DFT results

C10H26O6P2Sn (space group P-1), holes by HSE06+SOC (remark: The holes are so heavy that they may hop rather than move in bands, which the calculation assumes) => S (300 K, doping 1e+18 cm⁻³) 673 μV/K, S (300 K, doping 1e+19 cm⁻³) 475 μV/K, S (300 K, doping 1e+20 cm⁻³) 278 μV/K, S (300 K, doping 1e+21 cm⁻³) 100 μV/K
CeNbO4 (cerium niobium oxide) (space group C2/c), at T = 600 K by r²SCAN+U => phonon frequency at 50% of cumulative κ_lat (grain size 100 nm) 84 cm^-1, phonon frequency at 90% of cumulative κ_lat (grain size 100 nm) 432 cm^-1